DFT results

According to r²SCAN+rVV10, hafnium ditelluride (HfTe2) in P63mc has an incompressibility of 27 GPa.